MgHf₂Ti [Pmm2] by SevenNet-0 (machine-learned potential) => unit cell volume 252.0 Å³, number of formula units Z 3